Computed values

Q: What does r²SCAN give for MgPt2Au8 [C2/m]?
A: The partial DOS of Pt 5d states at E_F per eV and Pt atom is 0.55 and the partial DOS of Au 5d states at E_F per eV and Au atom is 0.097.

Q: What does r²SCAN give for NaInS₂ [R3̄m]?
A: The enthalpy of formation is -1.11 eV atom⁻¹.

Q: What does PBE0 give for BaMn₂As₂ [I4/mmm] (with r2SCAN cell and atomic positions)?
A: The theoretical minimum direct energy gap is 1.98 eV.

Task: estimate the r²SCAN result for DyLu₂Co₉ [R3̄m] (remark: 4f moments left out).
Answer: magnetic moment 1.06 μ_B/atom

Q: What does r2SCAN + spin-orbit coupling give for CrRhIr [I4mm]?
A: The orbital moment μ_L of Cr with magnetisation parallel to [1 1̄ 0] is 0.054 μ_B, the orbital moment μ_L of Rh with magnetisation parallel to [1 1̄ 0] is 0.013 μ_B, the orbital moment μ_L of Cr with magnetisation parallel to [110] is 0.050 μ_B and the orbital moment μ_L of Rh with magnetisation parallel to [110] is 0.004 μ_B.

Task: estimate the HSE06@PBE result for N substituting for S in 2H-SnS2 [P-3m1] (1 in 18) (remark: doubtful: a single step from semilocal orbitals may not be sound here).
Answer: net μ_spin per cell 1 μ_B and largest local magnetic moment (spin contribution) 0.256 μ_B

Q: What does DFT-LDA give for AuPd₂Sn [P4/mmm]?
A: The near-Fermi-level density of states (DOS, window half-width ≈ 0.2 eV) is 0.607 states/eV per atom and the average Fermi velocity is 4.592 10⁵ m/s.

Q: What does r2SCAN + spin-orbit coupling give for YN [P6₃/mmc]?
A: The relaxation-time-normalized electrical conductivity of the undoped crystal parallel to the a axis at 600 K is 5.6e-05 ×10¹⁸ per Ω m s, the relaxation-time-normalized electrical conductivity of the undoped crystal parallel to the a axis at 900 K is 0.0039 ×10¹⁸ per Ω m s, the intrinsic c-axis conductivity per unit relaxation time (σ_c/τ) at T = 600 K is 0.00021 ×10¹⁸ per Ω m s and the intrinsic c-axis conductivity per unit relaxation time (σ_c/τ) at T = 900 K is 0.014 ×10¹⁸ per Ω m s.